Computed values

| Compound | Symmetry | Theory | Result |
|---|---|---|---|
| trigonal Pd9InSb2 | P-3m1 | rev-vdW-DF2 | volume of the unit cell 194.2 Å³; number of atoms in the cell 12 |
| monoclinic SbNbH8 | C2/m | PBE+D3(BJ) | volume of the conventional unit cell 150.9 Å³; number of atoms in the cell 20; volume per atom 7.546 Å³ |
| monoclinic CrSbI6 | C2 | r2SCAN+U+rVV10 | unit cell volume (Z = 2) 611.7 Å³; volume per atom 38.23 Å³ |
| triclinic KCuAuBr6 | P1 | r2SCAN+rVV10 | volume of the conventional unit cell (9 atoms) 281.9 Å³ |
| monoclinic ZnBiS2I | C2/m | PET-OMat-S (machine-learned potential) | conventional cell volume 520.4 Å³; number of formula units Z 4 |
| SrPdP | I41md | r2SCAN meta-GGA | unit cell volume 260.0 Å³; number of atoms in the cell 12 |
| 1T-LiTiS2 | P-3m1 | GGA-PBEsol | volume of the unit cell 61.43 Å³; number of atoms in the cell 4 |
| monoclinic NaICl2 | C2/c | HSE06 hybrid DFT | volume of the unit cell (16 atoms) 513.6 Å³ |
| rhombohedral MgB2SnO6 | R-3 | PET-OMAD-S (machine-learned potential) | unit cell volume (hexagonal axes) 288.7 Å³; number of atoms in the cell 30; volume per atom 9.623 Å³ |
| trigonal Au3CdSn | P3m1 | revPBE | unit-cell volume (5 atoms) 113.7 Å³ |
| tetragonal Zr3Mo5N3 | P4/mmm | r2SCAN meta-GGA | unit cell volume 152.0 Å³; number of atoms in the cell 11 |
| orthorhombic Zr3CoGe2 | Pnma | r2SCAN meta-GGA | cell volume 440.6 Å³; number of formula units Z 4; volume per atom 18.36 Å³ |